Calculated properties

Task: estimate the r²SCAN+U result for Li2CeNpF8 [No. 82].
Answer: hull distance 43 meV atom⁻¹ and crystal density 5.60 g/cm3

Q: What does DFT-r2SCAN give for a random alloy of Ta0.722Nb0.278Ge2 [P6222]?
A: The alloy mixing energy E_mix is -0.6 meV atom⁻¹, the solid-solution interaction parameter W is -0.010 eV per shared site, the crystal density is 10.4 g/cm3 and the (V − V_Vegard)/V_Vegard is 0.0 %.

Task: estimate the DFT-r2SCAN result for Sr2TiO(PO4)2 [Cc].
Answer: m_h* (9° from a) 2.7 m0, valence-band hole effective mass at an angle of 9° to the reciprocal axis c* 11 m0 and effective mass of holes in the b direction 16 m0

Q: What does DFT-r2SCAN give for Sc3Ni7Si4 [No. 12]?
A: The reflectance at 450 nm is 50 %, the reflectance at 550 nm is 53 %, the reflectance at 633 nm is 56 % and the reflectance at 650 nm is 56 %.

Q: What does r²SCAN+rVV10 give for Li2Sr2Ca2Ge2Te4Se3 [No. 1]?
A: The magnetic moment per atom is 0.00 μ_B/atom.

Q: What does DFT-r2SCAN give for PdAu6 [No. 166]?
A: The reflectance at 450 nm is 54 %, the reflectance at 550 nm is 64 %, the reflectance at 633 nm is 69 % and the reflectance at 650 nm is 70 %.

Q: What does DFT-r2SCAN give for epsilon-Ag3Sn [Pmmn]?
A: The N_4d(E_F) of Ag in states/(eV·Ag atom) is 0.049, the N_5s(E_F) of Sn in states/(eV·Sn atom) is 0.064 and the N_5p(E_F) of Sn in states/(eV·Sn atom) is 0.55.

Q: What does DFT-PBEsol give for the (321) facet of Rh3In5Te2 [No. 217]?
A: The surface energy per unit area is 0.83 J/m2.